Calculated properties

Formula & Space group & Functional & DOS at the Fermi level (SOC included) [per eV per atom] \\
\hline
PuCuBaSe₄ & No. 11 & r²SCAN+rVV10 & 0.30 \\
In₃Ir₂Zr₃ & No. 189 & r²SCAN & 0.31 \\